Computed values

- CsSm(CO3)2 in C2/c, Mg on Sm's site: r²SCAN with HSE06 band edges (remark: further charges may be stable) number of unpaired spins in the 0 charge state (4f electrons not counted) 1, number of unpaired spins in the -1 charge state (4f electrons not counted) 0.00
- tetragonal Er2Ge2O7, Er on Ge's site: r²SCAN with HSE06 band edges (remark: further charges may be stable) number of unpaired spins in the 0 charge state (4f electrons not counted) 1, number of unpaired spins in the -1 charge state (4f electrons not counted) 0.00
- AlGaSrS$_4$ in P4/nbm, tetragonal, $\mathrm{Ho_{Sr}}$: r²SCAN with HSE06 band edges (remark: further charges may be stable) number of unpaired spins in the +1 charge state (4f electrons not counted) 0.00, number of unpaired spins in the 0 charge state (4f electrons not counted) 1
- Li$_3$SbO$_4$ in P2/c, monoclinic, $\mathrm{Tb_{Li}}$, reduced coordinates (0, 0.07, 0.25), position 2e: r²SCAN with HSE06 band edges number of unpaired spins in the +2 charge state (4f electrons not counted) 0.00, number of unpaired spins in the +1 charge state (4f electrons not counted) 1, number of unpaired spins in the 0 charge state (4f electrons not counted) 0.00
- rutile HfO$_2$, $\mathrm{Tm_{Hf}}$: r²SCAN with HSE06 band edges (remark: further charges may be stable) number of unpaired spins in the 0 charge state (4f electrons not counted) 1, number of unpaired spins in the -1 charge state (4f electrons not counted) 0.00